Computed values

Task: estimate the DFT-PBEsol result for CoNiCuAl (space group I-4m2) (remark: another spin order may be lower).
Answer: total magnetic moment 0.91 μB/formula unit

Q: What does DFT-r2SCAN give for FeVO$_4$ (space group I4$_1$md, #109)?
A: The net magnetic moment is 0.00 μB per formula unit.

Q: What does DFT-r2SCAN give for K$_2$Mn$_2$Sb$_2$O$_7$ (space group P$\bar{3}$m1, #164) (remark: another spin order may be lower)?
A: The magnetic moment is 8.00 μB/formula unit.

Task: estimate the PBE+U result for Tl2CoSiO4 (space group Pc) (remark: another spin order may be lower).
Answer: total magnetic moment 3.00 μB/formula unit